Calculated properties

compound; symmetry; system; experimental value; method; remark; result
Ruddlesden-Popper Sr3Fe2O6; -; -; -; r2SCAN+U; -; "calculated minimum vertical gap between the valence and conduction bands 2.47 eV; calculated band gap in the presence of spin-orbit coupling 2.31 eV"
MnTiO4; I-4m2; -; -; r2SCAN+U shifted to the HSE06 gap; -; "static refractive index n(0) 2.62; high-frequency dielectric constant ε∞ 6.86; real refractive index (589 nm) 3.01; Δn (long-wavelength limit) 0.265; birefringence Δn at 589 nm 0.629; E_onset (direct absorption, α = 1/μm) 1.84 eV"
NiPdTe2; Immm; -; -; r2SCAN+rVV10; -; "shortest Ni–Te distance 2.54 Å; shortest Pd–Te distance 2.67 Å"
RhPSe; P213; holes; -; r2SCAN with spin–orbit coupling; The undoped crystal's own electrons and holes change the coefficient by 10 μV/K or more up to 10¹⁸ per cm³ at 900 K, and the second set's often at heavier doping and lower temperature too. Those values hang on the gap, and on giving electrons and holes the same relaxation time. r2SCAN usually makes a gap too narrow. HSE06 gives these bands a gap of 1.79 eV; "maximum power factor divided by relaxation time at 300 K 28 ×10¹⁰ W/(m K² s); maximum power factor divided by relaxation time at 600 K 64 ×10¹⁰ W/(m K² s); maximum power factor divided by relaxation time at 900 K 98 ×10¹⁰ W/(m K² s)"
Zr2Re; P42/mnm; -; -; DFT-r2SCAN; -; formation enthalpy -0.13 eV/atom
ZnO0.979Te0.021; P63mc; randomly substituted solid solution; -; DFT-r2SCAN; -; "avg. NN spacing (Zn–O) 1.98 Å; avg. NN spacing (Zn–Te) 2.48 Å"
3C-aluminium nitride; -; uniaxial strain ε = -3% along [110]; unstrained AlN (P63mc): density 3.25 g/cm³ (ceramic); DFT-r2SCAN; -; "ρ 3.320 g/cm3; mean nearest-neighbour distance 1.875 Å; minimum distance from N to its nearest neighbors 1.875 Å; first-shell N bond distance (max.) 1.889 Å; average lateral strain 0.656 %"
MoAl5; R32; -; -; DFT-PBEsol; -; "elastic tensor component C33 284.1 GPa; elastic tensor component C44 99.69 GPa; Poisson's ratio (Voigt–Reuss–Hill average) 0.208; longitudinal wave velocity of the polycrystalline aggregate 7.651 km s⁻¹; shear sound speed (polycrystalline) 4.645 km s⁻¹; θD from elastic constants 617.4 K"